{"formula": "Co2Si", "sg": "Fm-3m", "xc": "DFT-HSE06", "remark": "other calculations of this phase find no net moment", "total spin moment [μB/formula unit]": 1.26}